Electrons in Nd4Cu2O7 in C2/m was studied in HSE06 hybrid DFT, where its S (600 K, doping 1e+18 cm⁻³) equals -504 μV K⁻¹, its S (600 K, doping 1e+19 cm⁻³) equals -310 μV K⁻¹, its S (600 K, doping 1e+20 cm⁻³) equals -150 μV K⁻¹ and its S (600 K, doping 1e+21 cm⁻³) equals -97 μV K⁻¹.
Electrons in the conduction band of Ba$_{5}$Zn$_{2}$(BO$_{3}$)$_{4}$F$_{2}$ in C2/c was studied in r²SCAN + spin-orbit coupling, where its S (600 K, doping 1e+18 cm⁻³) equals -517 μV K⁻¹, its S (600 K, doping 1e+19 cm⁻³) equals -321 μV K⁻¹ and its S (600 K, doping 1e+20 cm⁻³) equals -141 μV K⁻¹.
Within r²SCAN + spin-orbit coupling, electrons in the conduction band of magnesium tin nitride (MgSnN$_{2}$) in I$\bar{4}$2d is found to have a S (600 K, doping 1e+18 cm⁻³) of -360 μV K⁻¹, a S (600 K, doping 1e+19 cm⁻³) of -176 μV K⁻¹ and a S (600 K, doping 1e+20 cm⁻³) of -57 μV K⁻¹.
Holes in dibismuth tritelluride (Bi$_{2}$Te$_{3}$) in C2/m was studied in r²SCAN + spin-orbit coupling (remark: The undoped crystal's own electrons and holes change the coefficient by 10 μV/K or more up to 10¹⁹ per cm³ at 300 K, up to 10²⁰ at 600 K and up to 10²⁰ at 900 K, and the second set's often at heavier doping and lower temperature too. Those values, of which some even have their sign reversed, hang on the gap, and on giving electrons and holes the same relaxation time. r2SCAN usually makes a gap too narrow. HSE06 gives these bands a gap of 0.13 eV), where its S (600 K, doping 1e+18 cm⁻³) equals -32 μV K⁻¹, its S (600 K, doping 1e+19 cm⁻³) equals 2 μV K⁻¹, its S (600 K, doping 1e+20 cm⁻³) equals 168 μV K⁻¹ and its S (600 K, doping 1e+21 cm⁻³) equals 81 μV K⁻¹.
Within r²SCAN + spin-orbit coupling, electrons in the conduction band of barite-type barium selenate is found to have a S (600 K, doping 1e+18 cm⁻³) of -510 μV K⁻¹, a S (600 K, doping 1e+19 cm⁻³) of -314 μV K⁻¹, a S (600 K, doping 1e+20 cm⁻³) of -138 μV K⁻¹ and a S (600 K, doping 1e+21 cm⁻³) of -37 μV K⁻¹.
Within r²SCAN + spin-orbit coupling, electrons in the conduction band of Pb$_{2}$(BO$_{3}$)Br in P321 is found to have a S (600 K, doping 1e+18 cm⁻³) of -695 μV K⁻¹, a S (600 K, doping 1e+19 cm⁻³) of -497 μV K⁻¹, a S (600 K, doping 1e+20 cm⁻³) of -301 μV K⁻¹ and a S (600 K, doping 1e+21 cm⁻³) of -124 μV K⁻¹.
Holes in iron trialuminide (FeAl$_{3}$) in P4$_{2}$/mnm was studied in HSE06 + spin-orbit coupling, where its S (600 K, doping 1e+18 cm⁻³) equals 540 μV K⁻¹, its S (600 K, doping 1e+19 cm⁻³) equals 367 μV K⁻¹, its S (600 K, doping 1e+20 cm⁻³) equals 181 μV K⁻¹ and its S (600 K, doping 1e+21 cm⁻³) equals 58 μV K⁻¹.
Holes in calcia (CaO) in Pm$\bar{3}$m was studied in HSE06 + spin-orbit coupling, where its S (600 K, doping 1e+18 cm⁻³) equals 696 μV K⁻¹, its S (600 K, doping 1e+19 cm⁻³) equals 498 μV K⁻¹, its S (600 K, doping 1e+20 cm⁻³) equals 303 μV K⁻¹ and its S (600 K, doping 1e+21 cm⁻³) equals 134 μV K⁻¹.
Within r²SCAN + spin-orbit coupling, electrons in the conduction band of Ba$_{2}$OBr$_{2}$ in Ibam is found to have a S (600 K, doping 1e+18 cm⁻³) of -517 μV K⁻¹, a S (600 K, doping 1e+19 cm⁻³) of -321 μV K⁻¹ and a S (600 K, doping 1e+20 cm⁻³) of -142 μV K⁻¹.
Within r²SCAN + spin-orbit coupling, holes in BaSr$_{3}$Ge$_{2}$ in Pmc2$_{1}$ (remark: The undoped crystal's own electrons and holes change the coefficient by 10 μV/K or more up to 10¹⁸ per cm³ at 600 K and up to 10¹⁹ at 900 K, and the second set's often at heavier doping and lower temperature too. Those values, of which some even have their sign reversed, hang on the gap, and on giving electrons and holes the same relaxation time. r2SCAN usually makes a gap too narrow. HSE06 gives these bands a gap of 0.54 eV) is found to have a S (600 K, doping 1e+18 cm⁻³) of 162 μV K⁻¹, a S (600 K, doping 1e+19 cm⁻³) of 324 μV K⁻¹, a S (600 K, doping 1e+20 cm⁻³) of 160 μV K⁻¹ and a S (600 K, doping 1e+21 cm⁻³) of 73 μV K⁻¹.
Within r²SCAN + spin-orbit coupling, holes in WMoS$_{4}$ in Amm2 (remark: The undoped crystal's own electrons and holes change the coefficient by 10 μV/K or more up to 10¹⁸ per cm³ at 900 K, and the second set's often at heavier doping and lower temperature too. Those values hang on the gap, and on giving electrons and holes the same relaxation time. r2SCAN usually makes a gap too narrow. HSE06 gives these bands a gap of 1.49 eV) is found to have a S (600 K, doping 1e+18 cm⁻³) of 549 μV K⁻¹, a S (600 K, doping 1e+19 cm⁻³) of 352 μV K⁻¹, a S (600 K, doping 1e+20 cm⁻³) of 168 μV K⁻¹ and a S (600 K, doping 1e+21 cm⁻³) of 56 μV K⁻¹.
Within HSE06 + spin-orbit coupling, electrons in the conduction band of perovskite lanthanum scandium oxide is found to have a S (600 K, doping 1e+18 cm⁻³) of -651 μV K⁻¹, a S (600 K, doping 1e+19 cm⁻³) of -454 μV K⁻¹, a S (600 K, doping 1e+20 cm⁻³) of -264 μV K⁻¹ and a S (600 K, doping 1e+21 cm⁻³) of -121 μV K⁻¹.
Electrons in the conduction band of half-Heusler ZrRhSb was studied in r²SCAN + spin-orbit coupling (remark: The undoped crystal's own electrons and holes change the coefficient by 10 μV/K or more up to 10¹⁸ per cm³ at 900 K, and the second set's often at heavier doping and lower temperature too. Those values hang on the gap, and on giving electrons and holes the same relaxation time. HSE06 gives these bands a gap of 1.49 eV), where its S (600 K, doping 1e+18 cm⁻³) equals -746 μV K⁻¹, its S (600 K, doping 1e+19 cm⁻³) equals -548 μV K⁻¹, its S (600 K, doping 1e+20 cm⁻³) equals -351 μV K⁻¹ and its S (600 K, doping 1e+21 cm⁻³) equals -167 μV K⁻¹.
Electrons in C10H26IKN2O6 in P-1 was studied in r²SCAN + spin-orbit coupling, where its S (600 K, doping 1e+18 cm⁻³) equals -756 μV K⁻¹, its S (600 K, doping 1e+19 cm⁻³) equals -558 μV K⁻¹, its S (600 K, doping 1e+20 cm⁻³) equals -360 μV K⁻¹ and its S (600 K, doping 1e+21 cm⁻³) equals -165 μV K⁻¹.
Holes in Cd$_{2}$ZnTe$_{3}$ in Cc was studied in HSE06 + spin-orbit coupling, where its S (600 K, doping 1e+18 cm⁻³) equals 556 μV K⁻¹, its S (600 K, doping 1e+19 cm⁻³) equals 360 μV K⁻¹, its S (600 K, doping 1e+20 cm⁻³) equals 176 μV K⁻¹ and its S (600 K, doping 1e+21 cm⁻³) equals 56 μV K⁻¹.
Holes in Ca$_{3}$ZnO$_{4}$ in P4/mmm was studied in r²SCAN + spin-orbit coupling, where its S (600 K, doping 1e+18 cm⁻³) equals 806 μV K⁻¹, its S (600 K, doping 1e+19 cm⁻³) equals 608 μV K⁻¹, its S (600 K, doping 1e+20 cm⁻³) equals 410 μV K⁻¹ and its S (600 K, doping 1e+21 cm⁻³) equals 213 μV K⁻¹.
Holes in Sr$_{3}$MoO$_{6}$ in P2$_{1}$/c was studied in r²SCAN + spin-orbit coupling (remark: The holes are so heavy that they may hop rather than move in bands, which the calculation assumes), where its S (600 K, doping 1e+18 cm⁻³) equals 815 μV K⁻¹, its S (600 K, doping 1e+19 cm⁻³) equals 616 μV K⁻¹, its S (600 K, doping 1e+20 cm⁻³) equals 418 μV K⁻¹ and its S (600 K, doping 1e+21 cm⁻³) equals 217 μV K⁻¹.
Within HSE06 + spin-orbit coupling, holes in chalcopyrite magnesium germanium diarsenide is found to have a S (600 K, doping 1e+18 cm⁻³) of 534 μV K⁻¹, a S (600 K, doping 1e+19 cm⁻³) of 344 μV K⁻¹, a S (600 K, doping 1e+20 cm⁻³) of 191 μV K⁻¹ and a S (600 K, doping 1e+21 cm⁻³) of 82 μV K⁻¹.
Within r²SCAN + spin-orbit coupling, electrons in Cs2ZrSe3 in Cmcm is found to have a S (600 K, doping 1e+18 cm⁻³) of -647 μV K⁻¹, a S (600 K, doping 1e+19 cm⁻³) of -449 μV K⁻¹, a S (600 K, doping 1e+20 cm⁻³) of -252 μV K⁻¹ and a S (600 K, doping 1e+21 cm⁻³) of -48 μV K⁻¹.
Electrons in the conduction band of CoAuSe$_{2}$ in R$\bar{3}$m was studied in HSE06 + spin-orbit coupling, where its S (600 K, doping 1e+18 cm⁻³) equals -194 μV K⁻¹, its S (600 K, doping 1e+19 cm⁻³) equals -422 μV K⁻¹, its S (600 K, doping 1e+20 cm⁻³) equals -260 μV K⁻¹ and its S (600 K, doping 1e+21 cm⁻³) equals -111 μV K⁻¹.
Holes in CdZn$_{2}$O$_{3}$ in Cc was studied in HSE06 + spin-orbit coupling, where its S (600 K, doping 1e+18 cm⁻³) equals 758 μV K⁻¹, its S (600 K, doping 1e+19 cm⁻³) equals 559 μV K⁻¹, its S (600 K, doping 1e+20 cm⁻³) equals 362 μV K⁻¹ and its S (600 K, doping 1e+21 cm⁻³) equals 175 μV K⁻¹.
Within HSE06 + spin-orbit coupling, holes in Ag$_{2}$CdSiTe$_{4}$ in I$\bar{4}$2m is found to have a S (600 K, doping 1e+18 cm⁻³) of 540 μV K⁻¹, a S (600 K, doping 1e+19 cm⁻³) of 348 μV K⁻¹, a S (600 K, doping 1e+20 cm⁻³) of 184 μV K⁻¹ and a S (600 K, doping 1e+21 cm⁻³) of 84 μV K⁻¹.
Within HSE06 hybrid DFT, holes in A-type promethium sesquioxide is found to have a S (600 K, doping 1e+18 cm⁻³) of 779 μV K⁻¹, a S (600 K, doping 1e+19 cm⁻³) of 581 μV K⁻¹, a S (600 K, doping 1e+20 cm⁻³) of 389 μV K⁻¹ and a S (600 K, doping 1e+21 cm⁻³) of 224 μV K⁻¹.
Within r²SCAN + spin-orbit coupling, holes in Li$_{4}$(BH$_{4}$)(NH$_{2}$)$_{3}$ in I2$_{1}$3 (remark: The holes are so heavy that they may hop rather than move in bands, which the calculation assumes) is found to have a S (600 K, doping 1e+18 cm⁻³) of 826 μV K⁻¹, a S (600 K, doping 1e+19 cm⁻³) of 628 μV K⁻¹, a S (600 K, doping 1e+20 cm⁻³) of 430 μV K⁻¹ and a S (600 K, doping 1e+21 cm⁻³) of 234 μV K⁻¹.
Holes in Al5P3S3 in Pmm2 was studied in r²SCAN + spin-orbit coupling, where its S (600 K, doping 1e+18 cm⁻³) equals 686 μV K⁻¹, its S (600 K, doping 1e+19 cm⁻³) equals 488 μV K⁻¹, its S (600 K, doping 1e+20 cm⁻³) equals 289 μV K⁻¹ and its S (600 K, doping 1e+21 cm⁻³) equals 83 μV K⁻¹.
Holes in TaRhGe in Pnma was studied in HSE06 + spin-orbit coupling, where its S (600 K, doping 1e+18 cm⁻³) equals 12 μV K⁻¹, its S (600 K, doping 1e+19 cm⁻³) equals 13 μV K⁻¹, its S (600 K, doping 1e+20 cm⁻³) equals 16 μV K⁻¹ and its S (600 K, doping 1e+21 cm⁻³) equals 27 μV K⁻¹.
Electrons in the conduction band of BaThBr$_{6}$ in Pmma was studied in HSE06 + spin-orbit coupling, where its S (600 K, doping 1e+18 cm⁻³) equals -668 μV K⁻¹, its S (600 K, doping 1e+19 cm⁻³) equals -470 μV K⁻¹, its S (600 K, doping 1e+20 cm⁻³) equals -274 μV K⁻¹ and its S (600 K, doping 1e+21 cm⁻³) equals -97 μV K⁻¹.
Electrons in TlTbTe2 in R-3m was studied in r²SCAN + spin-orbit coupling (remark: The undoped crystal's own electrons and holes change the coefficient by 10 μV/K or more up to 10¹⁸ per cm³ at 600 K and up to 10¹⁹ at 900 K, and the second set's often at heavier doping and lower temperature too. Those values hang on the gap, and on giving electrons and holes the same relaxation time. r2SCAN usually makes a gap too narrow. In the DFT code and without spin-orbit coupling, HSE06 gives these bands a gap of 0.94 eV), where its S (600 K, doping 1e+18 cm⁻³) equals -654 μV K⁻¹, its S (600 K, doping 1e+19 cm⁻³) equals -490 μV K⁻¹, its S (600 K, doping 1e+20 cm⁻³) equals -293 μV K⁻¹ and its S (600 K, doping 1e+21 cm⁻³) equals -105 μV K⁻¹.
Within r²SCAN + spin-orbit coupling, holes in Sr$_{2}$Mg(BO$_{3}$)$_{2}$ in R$\bar{3}$m is found to have a S (600 K, doping 1e+18 cm⁻³) of 646 μV K⁻¹, a S (600 K, doping 1e+19 cm⁻³) of 448 μV K⁻¹, a S (600 K, doping 1e+20 cm⁻³) of 255 μV K⁻¹ and a S (600 K, doping 1e+21 cm⁻³) of 97 μV K⁻¹.
Within HSE06 + spin-orbit coupling, electrons in the conduction band of tantalum dioxide fluoride (TaO$_{2}$F) in Imma is found to have a S (600 K, doping 1e+18 cm⁻³) of -626 μV K⁻¹, a S (600 K, doping 1e+19 cm⁻³) of -431 μV K⁻¹, a S (600 K, doping 1e+20 cm⁻³) of -253 μV K⁻¹ and a S (600 K, doping 1e+21 cm⁻³) of -116 μV K⁻¹.
Within HSE06 + spin-orbit coupling, holes in dipotassium tetrabromozincate (K$_{2}$ZnBr$_{4}$) in P2$_{1}$/m is found to have a S (600 K, doping 1e+18 cm⁻³) of 684 μV K⁻¹, a S (600 K, doping 1e+19 cm⁻³) of 486 μV K⁻¹, a S (600 K, doping 1e+20 cm⁻³) of 291 μV K⁻¹ and a S (600 K, doping 1e+21 cm⁻³) of 117 μV K⁻¹.
Electrons in Ba3SrSb2O9 in P-1 was studied in HSE06 + spin-orbit coupling, where its S (600 K, doping 1e+18 cm⁻³) equals -471 μV K⁻¹, its S (600 K, doping 1e+19 cm⁻³) equals -276 μV K⁻¹ and its S (600 K, doping 1e+20 cm⁻³) equals -109 μV K⁻¹.